CrS (space group P63/mmc) / HSE06 (remark: not the ground state; doubtful) / lowest optical phonon at the zone centre (negative if imaginary) -790.8 cm⁻¹
hexagonal La-Au-Cd compound LaAuCd (space group P-62m) / r²SCAN / reflectance (450 nm) 51 % / reflectance (550 nm) 59 % / reflectance (633 nm) 64 % / reflectance (650 nm) 63 %
Hf3Ni4P4 (space group Immm) / r²SCAN / states at the Fermi level 0.32 per eV per atom
monoclinic PdPt$_2$F$_9$ (palladium platinum fluoride) (space group C2) / r2SCAN and PBEsol+U (remark: signs depend on the cell's orientation) / piezoelectric stress coefficient (e14) 0.82 C/m² / piezoelectric stress coefficient (e16) 0.30 C/m² / piezoelectric stress coefficient (e21) 0.21 C/m² / piezoelectric stress coefficient (e22) -0.04 C/m² / piezoelectric stress coefficient (e23) -0.02 C/m² / piezoelectric stress coefficient (e25) 0.02 C/m²
β-gallium sesquioxide (space group C2/m), beryllium-titanium pair (BeGa–TiGa) / PBE0 (remark: the host may rearrange around Be_Ga–Ti_Ga(+2)) / transition level above valence band (+2/+1) 0.68 eV
tetragonal Ba-Mg-Sn compound BaMg$_2$Sn$_2$ (space group I4/mmm) / r²SCAN / plasma frequency 1.98 eV / rms Fermi velocity 4.68 ×10⁵ m/s / resistivity times mean free path 63.4 ×10⁻¹⁶ Ω m² / lowest plasma frequency 1.93 eV / highest plasma frequency 2.01 eV / resistivity times mean free path along best axis 63.1 ×10⁻¹⁶ Ω m²
orthorhombic Ti-Rh-Al compound Ti$_2$RhAl$_5$ (space group Cmmm) / mBEEF / density of states within about 0.2 eV of the Fermi level 0.550 states/eV per atom
hexagonal cadmium monoxide (CdO) (space group P6$_3$/mmc) / PET-OMAD-S (machine-learned potential) / shear modulus (Hill average) 23.17 GPa / Young's modulus (Hill average) 65.17 GPa / energy relative to the rocksalt structure 30.34 meV/atom / Poisson's ratio (Hill average) 0.406 / longitudinal speed of sound in a polycrystal 4.579 km/s / transverse speed of sound in a polycrystal 1.820 km/s